{"compound": "trigonal calcium magnesium arsenide CaMg2As2", "space_group": "P-3m1, no. 164", "system": "missing Mg atom, under the most favorable growth conditions for the defect", "method": "r2SCAN with HSE06 band edges", "formation energy in the +2 charge state with the Fermi level at the valence band maximum [eV]": 2.69, "formation energy in the 0 charge state with the Fermi level at the valence band maximum [eV]": 2.52, "formation energy in the -1 charge state with the Fermi level at the valence band maximum [eV]": 2.54, "formation energy in the -2 charge state with the Fermi level at the valence band maximum [eV]": 2.65}
{"compound": "PrHo3S6", "space_group": "P21/m", "system": "Pr on Ho's site, site 2e at 0.68 0.25 0.0, in the growth that favours it most", "method": "r2SCAN with HSE06 band edges", "formation energy in the +2 charge state with the Fermi level at the valence band maximum [eV]": 0.52, "formation energy in the 0 charge state with the Fermi level at the valence band maximum [eV]": -0.02}
{"compound": "hexagonal calcium gallium nitride Ca6GaN5", "space_group": "P63/mcm, no. 193", "system": "C dopant on a N site, 6g site at (0.7, 0, 0.25), under growth conditions most favorable to the defect", "method": "r2SCAN with HSE06 band edges", "formation energy in the +1 charge state with the Fermi level at the valence band maximum [eV]": 2.09, "formation energy in the 0 charge state with the Fermi level at the valence band maximum [eV]": 2.57, "formation energy in the -1 charge state with the Fermi level at the valence band maximum [eV]": 4.04}
{"compound": "tetragonal Li8N2Se", "space_group": "I41md, no. 109", "system": "Ce dopant on a Li site, Wyck. 4a, frac. coords. 0 0 0.42, most defect-favoring growth limit", "method": "r2SCAN with HSE06 band edges", "formation energy in the -3 charge state with the Fermi level at the valence band maximum [eV]": 14.99}
{"compound": "monoclinic barium titanium fluoride BaTi2F10", "space_group": "C2/c, no. 15", "system": "Ho dopant on a Ba site, under the most favorable growth conditions for the defect", "method": "r2SCAN with HSE06 band edges", "remark": "further charges may be stable", "formation energy in the +1 charge state with the Fermi level at the valence band maximum [eV]": -3.44, "formation energy in the 0 charge state with the Fermi level at the valence band maximum [eV]": 1.03}
{"compound": "spinel zinc gallate", "space_group": "Fd-3m, no. 227", "system": "Li dopant on a Zn site, under the most favorable growth conditions for the defect", "method": "r2SCAN with HSE06 band edges", "formation energy in the +1 charge state with the Fermi level at the valence band maximum [eV]": 2.10, "formation energy in the 0 charge state with the Fermi level at the valence band maximum [eV]": 2.17, "formation energy in the -1 charge state with the Fermi level at the valence band maximum [eV]": 3.09}
{"compound": "olivine-type Mg2SiSe4", "system": "Al dopant on a Mg site, Wyck. 4a, frac. coords. 0 0 0, most defect-favoring growth limit", "method": "r2SCAN with HSE06 band edges", "remark": "further charges may be stable", "formation energy in the +1 charge state with the Fermi level at the valence band maximum [eV]": -0.96, "formation energy in the -1 charge state with the Fermi level at the valence band maximum [eV]": 4.73, "formation energy in the -2 charge state with the Fermi level at the valence band maximum [eV]": 8.18, "formation energy in the -3 charge state with the Fermi level at the valence band maximum [eV]": 11.54}
{"compound": "hexagonal lanthanum magnesium aluminum sulfide La3MgAlS7", "space_group": "P63, no. 173", "system": "Sc dopant on a Mg site, under the most favorable growth conditions for the defect", "method": "r2SCAN with HSE06 band edges", "formation energy in the +1 charge state with the Fermi level at the valence band maximum [eV]": -2.23, "formation energy in the 0 charge state with the Fermi level at the valence band maximum [eV]": 0.44, "formation energy in the -1 charge state with the Fermi level at the valence band maximum [eV]": 3.80}
{"compound": "triclinic CaZrGeO5", "space_group": "P-1, no. 2", "system": "missing O atom, 2i site, fractional coordinates 0.07, 0.66, 0.87, growth regime where this defect forms most readily", "method": "r2SCAN with HSE06 band edges", "remark": "further charges may be stable", "formation energy in the +2 charge state with the Fermi level at the valence band maximum [eV]": -4.28, "formation energy in the +1 charge state with the Fermi level at the valence band maximum [eV]": -0.99, "formation energy in the 0 charge state with the Fermi level at the valence band maximum [eV]": 1.15}
{"compound": "garnet-type Ca3In2Si3O12", "system": "missing In atom, under the most favorable growth conditions for the defect", "method": "r2SCAN with HSE06 band edges", "formation energy in the +2 charge state with the Fermi level at the valence band maximum [eV]": 4.83, "formation energy in the +1 charge state with the Fermi level at the valence band maximum [eV]": 5.64, "formation energy in the -2 charge state with the Fermi level at the valence band maximum [eV]": 9.72, "formation energy in the -3 charge state with the Fermi level at the valence band maximum [eV]": 12.43}
{"compound": "tetragonal zinc beryllium selenide Zn3BeSe4", "space_group": "I-42m, no. 121", "system": "Al dopant on a Zn site, 4d site at (0, 0.5, 0.25), at the chemical potential limit giving the lowest defect formation energy", "method": "r2SCAN with HSE06 band edges", "remark": "further charges may be stable", "formation energy in the +1 charge state with the Fermi level at the valence band maximum [eV]": -1.54, "formation energy in the -1 charge state with the Fermi level at the valence band maximum [eV]": 4.30}
{"compound": "orthorhombic mercury beryllium sulfide HgBeS2", "space_group": "Pna21, no. 33", "system": "Hg interstitial, under the most favorable growth conditions for the defect", "method": "r2SCAN with HSE06 band edges", "formation energy in the +2 charge state with the Fermi level at the valence band maximum [eV]": -0.41}